1. PdRhNi<sub>2</sub>AsP (P4mm): r2SCAN bulk modulus B 191 GPa
2. CdMnTe<sub>2</sub> (P-4m2): r2SCAN+rVV10 bulk modulus B 42 GPa; vs experimental value: Cd0.5Mn0.5Te (alloy, zincblende, F-43m): bulk modulus 40 GPa (ultrasonic)
3. NbV<sub>2</sub>O<sub>7</sub> (Pa-3): r2SCAN+U bulk modulus B 85 GPa
4. PdGe<sub>2</sub> (Fm-3m): r2SCAN bulk modulus B 111 GPa
5. AlInS2Se (Cc): PET-OMat-S (machine-learned potential) bulk modulus B 25 GPa
6. Lu<sub>2</sub>CuFeO<sub>5</sub> (P-6m2): r2SCAN+U bulk modulus B 160 GPa
7. RaGa<sub>4</sub>O<sub>7</sub> (Pnma): r2SCAN bulk modulus B 53 GPa
8. Sr<sub>3</sub>BiP (Pm-3m): r2SCAN+rVV10 bulk modulus B 34 GPa
9. Ce<sub>2</sub>O<sub>2</sub>Te (I4/mmm): r2SCAN bulk modulus B 71 GPa
10. BaAlSi<sub>5</sub>O<sub>2</sub>N<sub>7</sub> (P1): r2SCAN bulk modulus B 164 GPa
11. Ca<sub>2</sub>IrPtGe<sub>4</sub> (Amm2): r2SCAN bulk modulus B 77 GPa
12. C4H14CdCl4N2 (P21/c): r2SCAN+rVV10 bulk modulus B 25 GPa
13. Nd<sub>2</sub>BiN (P4/nmm): r2SCAN+rVV10 bulk modulus B 70 GPa
14. CrCo<sub>2</sub>Te<sub>4</sub> (C2/m): PET-OMat-S (machine-learned potential) bulk modulus B 50 GPa
15. Hf<sub>3</sub>Ti<sub>3</sub>CoSb<sub>2</sub> (P-62m): PBEsol bulk modulus B 133 GPa
16. Y2MgAl2 (P4/mbm): r2SCAN bulk modulus B 61 GPa